Calculated properties

Compound & Symmetry & System & Functional & Remark & Result & observed \\
\hline
AgTlSe & P4/nmm, #129 & temperature: 300, doping: 20 & scattering in proportion to the density of states in r2SCAN with spin-orbit coupling & - & thermopower at 300 K for electron doping of 10²⁰ cm⁻³ in the DOS scattering model -15 μV/K; thermoelectric power for 10²⁰ holes/cm³ at 300 K in the DOS scattering model 226 μV/K & - \\
ScLiSiO$_{4}$ & Cmcm, #63 & - & r²SCAN & - & computed minimum direct band gap 3.95 eV & - \\
PtSrBaSb & F-43m, #216 & - & r2SCAN+rVV10 & the magnetic order is undecided & magnetic moment per atom 0.05 μB per atom & - \\
GaGd$_{3}$S$_{6}$ & Pnnm, #58 & - & PBE & - & volume per atom 21.7 Å^3/atom & - \\
Cs2AuF & R-3m & - & r2SCAN+rVV10 & - & theoretical density 5.89 g/cm^3; signed distance to the hull of all other phases (positive above) 82 meV atom⁻¹; energy of cohesion 3.10 eV per atom & - \\
InTi$_{7}$H$_{4}$ & P4/mmm, #123 & - & r2SCAN with the coupling to phonons & - & r2SCAN Sommerfeld coefficient 19.50 mJ/(mol K²) & - \\
CoCsBr$_{3}$ & P6$_{3}$/mmc, #194 & - & r2SCAN+U+rVV10 & - & transport spin polarization for the optimal current direction 0.0 %; largest altermagnetic splitting between spin-up and spin-down bands 0.00 eV; mean altermagnetic spin-splitting energy ⟨ΔE⟩ 0.000 eV; energy gain of the most stable altermagnetic configuration over the lowest non-altermagnetic one -0.7 meV per magnetic atom & - \\
BaPbSnF6 & Cmcm & - & r2SCAN+rVV10 & - & volume per atom 18.5 Å^3/atom & - \\
IrInSn & Fddd & - & r²SCAN & - & theoretical density 11.75 g/cm^3; signed distance to the hull of all other phases (positive above) 76 meV atom⁻¹; energy of cohesion 4.48 eV per atom; DOS(E$_{F}$) 0.38 per eV per atom & - \\
gallium(II) sulfide & C2/m, #12 & - & r2SCAN, of the electrons alone & - & birefringence Δn 0.400; optical index n 2.415 & GaS (P63/mmc): refractive index 2.715 (at 633 nm) \\
LiGe$_{2}$As$_{3}$ & Cc, #9 & - & r²SCAN & - & heat of formation -0.20 eV per atom & - \\
ReOsO$_{4}$ & P2$_{1}$2$_{1}$2, #18 & - & r²SCAN & - & theoretical density 11.79 g/cm^3; signed distance to the hull of all other phases (positive above) 90 meV atom⁻¹; energy of cohesion 5.85 eV per atom; DOS(E$_{F}$) 0.08 per eV per atom & - \\
ZnLiNaBr$_{4}$ & Pna2$_{1}$, #33 & - & r2SCAN+rVV10 & - & maximum electromechanical coupling coefficient k_t² 11.3 %; maximum longitudinal piezoelectric constant e$_{33}$ 0.36 C/m2; highest e$_{31}$,f of a substrate-clamped film 0.40 C/m2; maximum piezoelectric energy-harvesting FOM (e$_{31}$,f)²/(ε_0ε_r) 3.1 GPa; maximum thickness-shear mode (TSM) coupling k² 22.2 % & - \\
VAgF$_{7}$ & Imma, #74 & - & r2SCAN+U & - & magnetic energy difference ΔE = E$_{other}$ − E$_{FM}$ (lowest-energy other order) -73 meV per magnetic atom & - \\
Mn$_{16}$Nb$_{6}$Si$_{7}$ & Fm-3m, #225 & double counting: fixed, kelvin: 600 & PBEsol+DMFT at 600 K with a fixed double counting & - & spectral weight on magnetic ions normalised to the total at the poorer edge of the DMFT energy gap, assigned 0 if there is no gap or a broad band sets it 0.0 % & - \\
NiAs-type zirconium monotelluride & P6$_{3}$/mmc, #194 & - & PBEsol & - & ρ(300 K) 29.9 μΩ·cm & - \\
Ge$_{2}$Si & I4/mmm, #139 & nanosheet, number of layers: 1 & rev-vdW-DF2 & - & cleaving energy 0.75 J m-2 & - \\
Zn$_{2}$SSe & R3m, #160 & - & LAK & - & computed width of the largest electronic gap close to E$_{F}$ 2.557 eV; computed E$_{LUMO}$ − E$_{HOMO}$ 2.557 eV & - \\
ditantalum silicide & I4/mcm, #140 & 4 GPa & PBEsol & - & volume per atom 15.5 Å^3/atom & - \\
calcium cyanamide & R-3m, #166 & +1.6% (0001) biaxial strain, out-of-plane dimension fixed & r²SCAN & - & mean nearest-neighbour distance 1.547 angstrom; shortest Ca–neighbor distance in the first coordination shell 2.494 angstrom; longest Ca–neighbour distance in the first coordination sphere 2.494 angstrom & - \\
Pd$_{2}$KSiTe$_{4}$ & I-42m, #121 & - & r²SCAN & - & bulk elastic modulus 41 GPa & - \\
W$_{2}$Mo & I4/mmm, #139 & - & r²SCAN & - & ρλ perpendicular to the c-axis 8.073 10⁻¹⁶ Ω m²; out-of-plane (c-axis) ρλ product 7.763 10⁻¹⁶ Ω m² & - \\
PbInSrH & P3m1, #156 & - & r²SCAN & - & volume per atom 25.6 Å^3/atom & - \\
KCuCl2 & I4/mcm & - & r²SCAN & - & theoretical density 2.76 g/cm^3; signed distance to the hull of all other phases (positive above) 20 meV atom⁻¹ & - \\